Calculated properties

AgCsB2Br8 (space group No. 147) / r²SCAN+rVV10 / ΔE_hull 10 meV per atom / energy of cohesion 3.18 eV per atom / ρ_calc 4.47 g/cc